Computed values

Sr4SnN4 (space group P-1) was studied in r2SCAN, where its density ρ equals 5.01 g cm⁻³, its energy relative to competing phases equals 30 meV per atom and its atomisation energy per atom equals 3.98 eV/atom.
Within r2SCAN, Hf(SeO₄)₂ (space group Pnma) is found to have a density ρ of 5.40 g cm⁻³, an energy relative to competing phases of 41 meV per atom and an atomisation energy per atom of 4.55 eV/atom.
Within r2SCAN, Fe₉Co₇ (space group Pm3̄m) is found to have a density ρ of 8.30 g cm⁻³, an energy relative to competing phases of -5 meV per atom, an atomisation energy per atom of 4.90 eV/atom and a density of states at the Fermi energy of 0.21 per eV per atom.
amorphous Ge₁₅P₁₀Te₃₅Se₄₀ (at.%) was studied in r2SCAN+rVV10 (remark: a learned potential made the glass), where its density ρ equals 4.64 g cm⁻³.
Al₈Ti₈Ta₅Nb₃O₄₈ (space group P1) was studied in r2SCAN, where its density ρ equals 5.69 g cm⁻³, its energy relative to competing phases equals 28 meV per atom and its atomisation energy per atom equals 6.82 eV/atom.
Cs₄SnGe₈ (space group I4mm) was studied in r2SCAN, where its density ρ equals 4.07 g cm⁻³, its energy relative to competing phases equals 39 meV per atom and its atomisation energy per atom equals 3.03 eV/atom.
Within r2SCAN+U, cubic PbVO3 (space group Pm-3m) is found to have a density ρ of 8.72 g cm⁻³.
Within r2SCAN, MgTa2S4 (space group Pnnm) is found to have a density ρ of 6.83 g cm⁻³, an energy relative to competing phases of -3 meV per atom and an atomisation energy per atom of 5.55 eV/atom.
amorphous As₁₉Te₈₁ (at.%) was studied in r2SCAN+rVV10 (remark: a learned potential made the glass), where its density ρ equals 5.593 g cm⁻³, its mean coordination number equals 2.38, its mean bond length equals 2.761 Å and its ΔE_form equals 0.122 eV/atom.
Li₈Cd₄InSn₂SbTe₁₆ (space group Pm) was studied in r2SCAN, where its density ρ equals 4.70 g cm⁻³, its energy relative to competing phases equals 34 meV per atom and its atomisation energy per atom equals 2.67 eV/atom.
amorphous Si74K26 oxide was studied in r2SCAN+rVV10 (remark: a learned potential made the glass), where its density ρ equals 2.267 g cm⁻³, its tensile modulus equals 42.007 GPa, its average cation coordination equals 4.678, its mean bond length equals 2.088 Å and its ΔE_form equals -2.857 eV/atom.
Ca₄Pd₄ZnAg (space group C2/m) was studied in r2SCAN, where its density ρ equals 5.865 g cm⁻³, its avg. NN distance r_NN equals 2.736 Å, its cell parameter a equals 7.209 Å, its lattice parameter b equals 8.579 Å, its lattice constant c equals 7.204 Å and its interaxial angle β in the conventional cell equals 105.2 °.
Ba₂In₃GaAl₄ (space group P4̄m2) was studied in r2SCAN, where its density ρ equals 5.13 g cm⁻³.
SmNiH₃ (space group Cmcm) was studied in r2SCAN, where its density ρ equals 7.10 g cm⁻³, its energy relative to competing phases equals 19 meV per atom and its density of states at the Fermi energy equals 0.16 per eV per atom.
PtCuAgIn (space group F-43m) was studied in r2SCAN, where its density ρ equals 12.4 g cm⁻³.
Within r2SCAN+rVV10, amorphous Si₀.₉₂Mg₀.₀₈O₁.₄₇N₀.₃ (remark: a learned potential made the glass) is found to have a density ρ of 2.47 g cm⁻³.